DFT results

Formula; Symmetry; Method; Remark; Result
monoclinic ScRhCoSi2; C2, monoclinic; DFT-PBEsol; doubtful: it relaxed to a cell whose proportions differ from the given one's by over 8%; unit cell volume (Z = 6) 427.9 Å³
NiSb2; Fm-3m; SevenNet-l3i5 (machine-learned potential); -; unit-cell volume (12 atoms) 265.7 Å³
rhombohedral MgB2GeO6; R-3, rhombohedral; DFT-PBEsol; -; "volume of the conventional unit cell (hexagonal axes) 262.5 Å³; number of atoms in the cell 30"
rhombohedral RbKO; R-3m, rhombohedral; DFT (r2SCAN); -; cell volume (hexagonal axes, Z = 6) 425.2 Å³
cubic Sb2Sn2O7; Fd-3m, cubic; MACE-MPA-0 (machine-learned potential); -; unit-cell volume (88 atoms) 1196 Å³
orthorhombic BaAg2SnSe4; I222, orthorhombic; DFT (r2SCAN); -; "conventional cell volume 457.8 Å³; number of atoms in the cell 16"
Zr2Sn; I4/mcm; DFT (r2SCAN); -; "unit-cell volume 274.9 Å³; number of formula units Z 4"
monoclinic Hf4Co3Au; Pm, monoclinic; SevenNet-l3i5 (machine-learned potential); -; "volume of the unit cell 136.9 Å³; number of atoms in the cell 8"
hexagonal WVRu6; P-6m2, hexagonal; HSEsol; -; unit cell volume (8 atoms) 106.2 Å³
triclinic AlHSe; P-1, triclinic; r²SCAN+rVV10; -; cell volume (18 atoms) 301.7 Å³
orthorhombic CsVF6; Cmc2_1, orthorhombic; r²SCAN+rVV10; -; "volume of the conventional unit cell 580.5 Å³; number of formula units Z 4; volume per atom 18.14 Å³"
orthorhombic Tl2Ni3S4; Fmmm, orthorhombic; DFT (r2SCAN); -; "volume of the unit cell 747.7 Å³; number of formula units Z 4"
rhombohedral CsYTe3O8; R-3, rhombohedral; LAK; -; "volume of the conventional unit cell (hexagonal axes) 1396 Å³; number of atoms in the cell 78; volume per atom 17.90 Å³"
hexagonal Ti4CuGaN2; P-6m2, hexagonal; DFT-PBEsol; -; cell volume V (Z = 1) 99.26 Å³
trigonal Cs2YLuS4; P-3m1, trigonal; DFT (LDA); -; unit-cell volume (8 atoms) 210.6 Å³
orthorhombic ThVB4; Cmmm, orthorhombic; PET-MAD-S 1.6 (machine-learned potential); -; cell volume (Z = 4) 258.1 Å³
rhombohedral Pt3Ag2; R-3m, rhombohedral; PET-OMat-S (machine-learned potential); -; "unit cell volume (hexagonal axes) 243.3 Å³; number of atoms in the cell 15"
tetragonal VCoRu2; P4/mmm, tetragonal; DFT (r2SCAN); -; volume of the unit cell (Z = 1) 50.56 Å³
monoclinic MnB3; C2/m, monoclinic; DFT (r2SCAN); -; volume of the unit cell (Z = 4) 121.3 Å³
Hf3Zr2CN4; Immm; MACE-MPA-0 (machine-learned potential); -; "cell volume 239.8 Å³; number of formula units Z 2"
tetragonal Rb3NbO4; I-42m, tetragonal; SevenNet-l3i5+D3(BJ) (machine-learned potential); -; "unit cell volume 388.4 Å³; number of formula units Z 2"
tetragonal La6Fe9Al5; I4/mcm, tetragonal; DFT (r2SCAN); -; "volume of the conventional unit cell (Z = 4) 1656 Å³; volume per atom 20.70 Å³"
rutile GeO2; P42/mnm; PET-MAD-S 1.6 (machine-learned potential); -; "volume of the unit cell (6 atoms) 55.87 Å³; volume per atom 9.311 Å³"
orthorhombic Hf2ZrTiSi2; Fmm2, orthorhombic; optB86b-vdW; -; "unit cell volume 430.3 Å³; number of formula units Z 4; volume per atom 17.93 Å³"
hexagonal Li7N2F; P6_3mc, hexagonal; DFT (r2SCAN); -; "unit-cell volume 194.2 Å³; number of formula units Z 2; volume per atom 9.710 Å³"
trigonal KTlS; P3m1, trigonal; BEEF-vdW; -; "conventional cell volume 104.0 Å³; number of atoms in the cell 3; volume per atom 34.68 Å³"
Ga5AlP2NAs3; Pm; PET-MAD-S 1.6 (machine-learned potential); -; "volume of the unit cell (Z = 1) 237.8 Å³; volume per atom 19.82 Å³"
monoclinic SrCa2(O2)3; C2/c, monoclinic; r²SCAN+rVV10; -; "volume of the unit cell 476.3 Å³; number of atoms in the cell 36"
cubic SrTl; Pm-3m, cubic; vdW-DF-cx; -; volume of the unit cell (Z = 1) 65.79 Å³
monoclinic InSn3; P2_1/m, monoclinic; DFT (r2SCAN); -; "unit cell volume 228.0 Å³; number of atoms in the cell 8"
SnPb3Te4; Pm-3m; DFT (r2SCAN); -; "unit cell volume 274.0 Å³; number of atoms in the cell 8"
monoclinic Cs3AcBi2Se6; C2/m, monoclinic; r²SCAN+rVV10; -; "cell volume V 841.2 Å³; number of formula units Z 2; volume per atom 35.05 Å³"